First-principles data

Within DFT (PBEsol), CaMnRuSi2 (I-4m2) (remark: another spin order may be lower) is found to have a total spin moment of 2.31 μB/formula unit.
orthorhombic Cu1 F2 O2 Rb3 (Pmma, No. 51) was studied in r2SCAN+rVV10, where its total spin moment equals 0.00 μB/formula unit.
hexagonal Bi2 Po1 S4 Ti2 (P-6m2, No. 187) was studied in r2SCAN+D4 (remark: the magnetic order is undecided), where its total spin moment equals 0.37 μB/formula unit.
orthorhombic Al1 Pd1 Sm1 (Pnma, No. 62) was studied in DFT (r2SCAN) (remark: 4f moments left out), where its total spin moment equals 0.00 μB/formula unit.
monoclinic Fe6O8(OH)2·H2O (C2, No. 5) was studied in r2SCAN+U+rVV10, where its total spin moment equals 0.00 μB/formula unit.
Within DFT (PBE), hexagonal Cu1 Si1 Sr1 (P63/mmc, No. 194) is found to have a total spin moment of 0.00 μB/formula unit.
monoclinic Na2 Se4 Zn1 Zr1 (Cm, No. 8) was studied in r2SCAN+rVV10, where its total spin moment equals 0.00 μB/formula unit.
Within DFT (r2SCAN), orthorhombic Cr2 La1 N1 Si1 (Cmcm, No. 63) is found to have a total spin moment of 0.00 μB/formula unit.
Within DFT (r2SCAN), monoclinic Ca7 Hf12 O32 Zn1 (Cm, No. 8) is found to have a total spin moment of 0.00 μB/formula unit.
Ca2Mg2As2O (I4/mmm) was studied in hybrid DFT (HSE06), where its total spin moment equals 0.00 μB/formula unit.
Within r2SCAN+U, triclinic Co1 O56 P16 W7 (P-1, No. 2) (remark: the magnetic order is undecided) is found to have a total spin moment of 15.00 μB/formula unit.
NaVO2 (R-3m) was studied in r2SCAN+U (remark: the magnetic order is undecided), where its total spin moment equals 0.00 μB/formula unit.
Within DFT (r2SCAN), tetragonal H2 Li1 Ni1 (P4/mmm, No. 123) is found to have a total spin moment of 0.00 μB/formula unit.
δ-AlO(OH) (Pmn21, No. 31) was studied in PBE+D3, where its total spin moment equals 0.00 μB/formula unit.
Within DFT (r2SCAN), La3YGe2 (Immm) is found to have a total spin moment of 0.00 μB/formula unit.
tetragonal Co2 Hf1 Si2 W1 (P-4m2, No. 115) was studied in DFT (r2SCAN), where its total spin moment equals 0.00 μB/formula unit.
tetragonal As5 Ge7 K1 Ni8 Sr5 Zn4 (P4mm, No. 99) was studied in DFT (r2SCAN), where its total spin moment equals 0.00 μB/formula unit.
orthorhombic Al3 F7 O1 (Pmn21, No. 31) was studied in DFT (r2SCAN), where its total spin moment equals 0.00 μB/formula unit.
Within DFT (PBE), tetragonal O4 Se1 Sr1 (I41/a, No. 88) is found to have a total spin moment of 0.00 μB/formula unit.
monoclinic Cr1 Mg1 O2 (C2/m, No. 12) was studied in r2SCAN+U, where its total spin moment equals 0.00 μB/formula unit.
Within DFT (r2SCAN), monoclinic Ba1 Eu1 O6 Si2 (P21, No. 4) (remark: the magnetic order is undecided) is found to have a total spin moment of 7.0 μB/formula unit.
orthorhombic Cs1 F6 Pb2 Tl1 (Pmc21, No. 26) was studied in r2SCAN+rVV10, where its total spin moment equals 0.00 μB/formula unit.
Within DFT (PBE), cubic Cd1 Ni2 Ru1 (Fm-3m, No. 225) (remark: another spin order may be lower) is found to have a total spin moment of 2.39 μB/formula unit.
orthorhombic Hg1 O1 (Cmcm, No. 63) was studied in rev-vdW-DF2, where its total spin moment equals 0.00 μB/formula unit.